DFT results

1. Pr2Co2Al (C2/c, No. 15): r²SCAN Weiss temperature neglecting the 4f magnetic moments 224 K